When TiV6Al (Amm2) is calculated with r2SCAN, the magnetic polarization J is 0.080 T and the spin polarization at the Fermi level is 33 %.
When TiNi15Sb4 (#123) is calculated with r2SCAN, the magnetic polarization J is 0.038 T and the spin polarization at the Fermi level is 14 %.
When Cs2Li2PuS4 (#12) is calculated with r2SCAN+rVV10, the magnetic polarization J is 0.20 T.
When Cs2KCeBr6 (#225) is calculated with r2SCAN+U, the magnetic polarization J is 0.027 T.
We ran r2SCAN on Eu2Sc2Sn2O (#139) and found that its magnetic polarization J is 0.96 T and its spin polarization at the Fermi level is 28 %.
When CaPuTe2 (#164) is calculated with r2SCAN+rVV10, the magnetic polarization J is 0.54 T and the spin polarization at the Fermi level is 67 %.
We ran r2SCAN on Sr3TiIrO7 (#107) and found that its magnetic polarization J is 0.073 T and its spin polarization at the Fermi level is -76 %.
When CsEuAsS3 (P21/c) is calculated with r2SCAN+rVV10, the magnetic polarization J is 0.49 T.
When VPt9Ga2 (P4/mmm) is calculated with r2SCAN, the magnetic polarization J is 0.060 T and the spin polarization at the Fermi level is 12 %.
When La12InSn3 (#123) is calculated with r2SCAN, the magnetic polarization J is 0.077 T and the spin polarization at the Fermi level is -3 %.
When Ce6Mg23As (#225) is calculated with r2SCAN, the magnetic polarization J is 0.12 T and the spin polarization at the Fermi level is 13 %.
We ran r2SCAN+rVV10 on TiV2Se6 (#12) and found that its magnetic polarization J is 0.14 T and its spin polarization at the Fermi level is 63 %.
When K2BaUF8 (I-4m2) is calculated with r2SCAN+U, the magnetic polarization J is 0.11 T.
We ran r2SCAN on IrPdPt6 (P4/mmm) and found that its magnetic polarization J is 0.23 T and its spin polarization at the Fermi level is 5 %.
When LuCo5P3 (Pnma) is calculated with r2SCAN, the magnetic polarization J is 0.11 T and the spin polarization at the Fermi level is 5 %.
When Ni3Pt (I4/mmm) is calculated with r2SCAN, the magnetic polarization J is 0.68 T and the spin polarization at the Fermi level is -75 %. In experiments on Ni0.75Pt0.25 (alloy), the saturation moment per atom is 0.44 μB.
When MgCr2O2(PO4)2 (#2) is calculated with r2SCAN+U, the magnetic polarization J is 0.29 T.
We ran r2SCAN on Co2Rh4GaAl (#123) and found that its magnetic polarization J is 0.67 T and its spin polarization at the Fermi level is -49 %.